With HSE06, we obtain for Li2AgScF6 in R3, No. 146 a theoretical electronic band gap of 5.38 eV.
With r2SCAN+rVV10 with HSE06 band edges, we obtain for the BeTe(110)/ZnSiAs2(110) interface, lattice match 3 (remark: this method missed its lab check) a VBO (BeTe relative to ZnSiAs2) of -0.16 eV and a CBO (BeTe relative to ZnSiAs2) of 0.53 eV.
Calculations on Ca2Ge2Si in C2/m, No. 12 with r2SCAN yield an elastic stiffness C46 of 1.1 GPa.
With r2SCAN, we obtain for Zr2NbSi2 in P4/mbm, No. 127 (-1.2% uniaxial strain along [110]) a volume of 17.6 Å³ per atom.
Calculations on Ag (+0.8% uniaxial strain along [111]) with PBEsol yield a N(E) within ~0.2 eV of E_F of 0.263 states/eV per atom, a Fermi-surface average of v_F of 14.17 10⁵ m/s, an orientationally averaged unscreened plasma frequency of 9.172 eV, a Drude ħω_p (ab-plane component) of 9.183 eV, a c-axis Drude plasma frequency of 9.151 eV and a directionally averaged resistivity–mean free path product of 8.407 10⁻¹⁶ Ω m². In the lab, unstrained Ag (Fm-3m) shows a plasma energy of 9.02 eV (Drude fit to optical data), a plasma energy of 9.2 eV (Drude plasma energy) and a plasma energy of 9 eV (approximate, Drude plasma energy).
With r2SCAN+rVV10, we obtain for C4H8B8N2 in C2/c, No. 15 a bulk-to-shear modulus ratio of 1.61, a v_l of 3.72 km s⁻¹, a v_t of 2.17 km s⁻¹, a Debye velocity of 2.41 km s⁻¹, a Debye temperature of 333 K and a κ_min of 0.97 W/(m·K).
With r2SCAN, we obtain for SmMoO4Cl in C2/m, No. 12 (remark: 4f levels left out) a distance to the convex hull of 0.0 meV atom⁻¹ and a crystallographic density D_x of 4.53 g/cm³.
Calculations on Rh2(SO4)3 in R-3 with r2SCAN yield an rms displacement of Rh along c at 298 K of 0.065 Å, an rms vibrational amplitude of rhodium in a direction perpendicular to c at 298 K of 0.066 Å, an rms displacement of S along c at 298 K of 0.072 Å, an rms vibrational amplitude of sulfur in a direction perpendicular to c at 298 K of 0.068 Å, an rms displacement of O along c at 298 K of 0.110 Å and an rms vibrational amplitude of oxygen in a direction perpendicular to c at 298 K of 0.100 Å.
With evGW@r2SCAN, we obtain for C8H10BrNO in P-1, No. 2 a theoretical electronic band gap of 6.31 eV.
With r2SCAN, we obtain for Sr2RhRuO8 in P1 a largest sphere-integrated spin magnetisation of 0.84 Bohr magnetons.
Calculations on K3La(AsO4)2 in P21, No. 4 with r2SCAN yield a distance to the convex hull of 0.0 meV atom⁻¹, a cohesive energy of the solid of 4.73 eV/atom and a crystallographic density D_x of 3.98 g/cm³.
Calculations on ordered InAs0.25Sb0.75 in I-42m, No. 121 with HSE06 yield a theoretical largest energy gap near the Fermi level of 0.207 eV and a theoretical energy of the lowest unoccupied state relative to the highest occupied state of 0.207 eV.
Calculations on a phosphorus vacancy in InAl2P3 in Cc, No. 9 (site 4a at 0.14 0.09 0.39, in the growth that favours it most) with r2SCAN with HSE06 band edges yield a formation energy with the Fermi level at midgap of 2.55 eV.
With MN15-L, we obtain for AlTe in Fm-3m, No. 225 a N(E) within ~0.4 eV of E_F of 0.417 states/eV per atom.
With HSE06, we obtain for a niobium self-interstitial in Sc11Nb3O24 in P1, No. 1 (remark: further charges may be stable) a (2+/1+) charge transition level above the VBM of 4.11 eV and a (2+/1+) charge transition level below the CBM of 0.69 eV.
With r2SCAN with HSE06 band edges, we obtain for oxygen-site fluorine in Ca3WO6 in R-3, No. 148 (site 18f at 0.03 0.19 0.4) (remark: further charges may be stable) a number of unpaired electrons in the +1 charge state of 0.00 and a number of unpaired electrons in the 0 charge state of 1.
With r2SCAN, we obtain for a neutral Ni vacancy in HfNi6Si4 in R-3m a change in net magnetic moment per vacancy of -0.96 Bohr magnetons.
With PBEsol, we obtain for NbWRuNi5 in Pmm2, No. 25 (-3% biaxial strain in the (001) plane) a theoretical electronic band gap of 0.00 eV.
Calculations on Sc2ZrNiAu2Al3 in Amm2, No. 38 with r2SCAN yield a B_0 of 126 GPa.
With r2SCAN+rVV10, we obtain for CrTeSe in C2/m an on-site magnetic moment m_Te of -0.20 Bohr magnetons and an on-site magnetic moment m_Se of -0.17 Bohr magnetons.
With r2SCAN, we obtain for Y5Au2Sb in I4/mcm, No. 140 a number of electrons per f.u. not assigned to any atom of 0.27.
Calculations on Hf2Pd9Zn in P4/mmm, No. 123 with r2SCAN yield a Hf-5d N(E_F) per eV per Hf atom of 0.36, a Pd-4d N(E_F) per eV per Pd atom of 0.41 and a Zn-3d N(E_F) per eV per Zn atom of 0.016.
With r2SCAN, we obtain for a (013)-oriented surface of V6O13 in Fmmm, No. 69 (terminated by O over O and O and, on the other side, terminated by O over O and VO) a surface energy averaged over both terminations of 1.07 J m-2 and a mean tensile surface stress τ (in-plane average) of 0.5 N/m.
With r2SCAN, we obtain for Heusler Pd2ZrIn a CIE L* of 69, an a* of -4, a CIELAB b* of 4 and a C* value in CIELAB color space of 6.
With r2SCAN, we obtain for Ba2Zr6O13 in C2/m, No. 12 a Ba-5d N(E_F) per eV per Ba atom of 0.030, a Zr-4d N(E_F) per eV per Zr atom of 0.21 and an O-2p N(E_F) per eV per O atom of 0.016.
Calculations on AgZn2Al in R3m, No. 160 with r2SCAN (remark: metallic, and in good metals electrons carry most of the heat) yield a bulk-to-shear modulus ratio of 3.88, a v_l of 4.23 km s⁻¹, a v_t of 1.85 km s⁻¹, a Debye velocity of 2.09 km s⁻¹, a Debye temperature of 250 K and a κ_min of 0.71 W/(m·K).
Calculations on Ta3TiN2 in P3m1, No. 156 with PBEsol yield a formation enthalpy of -1.10 eV/atom.
With r2SCAN+rVV10, we obtain for Im-3m Li(110) on Pm-3m LuPd(110) an interface separation energy of 1.65 J m-2, a smallest cross-interface atomic separation of 2.81 Å and a work function of Li minus that of LuPd of -0.148 eV.
Calculations on Au4Zn5 in C2/m with r2SCAN yield a nearest-neighbour bond length d(Au–Zn) of 2.62 Å.
Calculations on Ti4Ga3 in P6/mmm, No. 191 with PBEsol yield a lowest optical-branch frequency at the BZ center (negative for an imaginary mode) of 126.5 1/cm, an e-ph resistivity at 300 K (I ∥ ab) of 24.83 μΩ cm, a phonon-limited resistivity along the c axis at 300 K of 10.11 μΩ cm, an e-ph coupling constant of 0.210 and an electron mean free path at 300 K of 10.67 nm.
With r2SCAN+rVV10, we obtain for CaLaAuSe3 in Cmcm a La NQCC (absolute value) of 10.3 MHz and a position of the highest-frequency peak in the lanthanum NQR spectrum of 2.18 MHz.
With r2SCAN+rVV10, we obtain for MnGeSe4 in P2/m, No. 10 an rms displacement of Mn along the a axis at 298 K of 0.079 Å, a root-mean-square displacement of manganese atoms along b at 298 K of 0.084 Å, an rms displacement of Mn along c at 298 K of 0.119 Å, an rms displacement of Ge along the a axis at 298 K of 0.090 Å, a root-mean-square displacement of germanium atoms along b at 298 K of 0.089 Å and an rms displacement of Ge along c at 298 K of 0.133 Å.